First-principles data

We ran DFT-r2SCAN on zinc-blende SiGe and found that its unit cell volume is 171.3 Å³, its number of formula units Z is 4 and its volume per atom is 21.41 Å³. When ScMgRhPb (F-43m) is calculated with DFT-r2SCAN, the unit cell volume is 307.8 Å³ and the number of formula units Z is 4. We ran r2SCAN+rVV10 on ordered Cs0.5Rb0.5Te0.5Se0.5 (P3m1) and found that its unit cell volume (4 atoms) is 178.9 Å³. We ran DFT-r2SCAN on Nb2Ru3Mo4 (P-3m1) and found that its unit cell volume is 139.7 Å³, its number of formula units Z is 1 and its volume per atom is 15.52 Å³. We ran PET-OMAD-S (machine-learned potential) on CaAl2Si2O8 (P-3) and found that its unit cell volume (13 atoms) is 167.2 Å³. We ran r2SCAN+rVV10 on K2AuBi (Cmcm) and found that its unit cell volume is 550.6 Å³, its number of atoms in the cell is 16 and its volume per atom is 34.41 Å³. When Cr4GaSe8 (F-43m) is calculated with SevenNet-l3i5 (machine-learned potential), the unit cell volume is 1135 Å³ and the number of formula units Z is 4. When alpha-PbCl2-type manganese difluoride is calculated with r2SCAN+U, the unit cell volume (12 atoms) is 129.2 Å³. When In3NP2 (P3m1) is calculated with SevenNet-0 (machine-learned potential), the unit cell volume is 135.5 Å³ and the number of formula units Z is 1. When FeIr3 (Pm-3m) is calculated with DFT-PBEsol, the unit cell volume (Z = 1) is 52.69 Å³. When AuInSe2 (I-42m) is calculated with DFT-r2SCAN, the unit cell volume is 462.9 Å³ and the number of atoms in the cell is 16. We ran PET-OMat-S (machine-learned potential) on CdSbP (R3m) and found that its unit cell volume (hexagonal axes, Z = 3) is 221.0 Å³.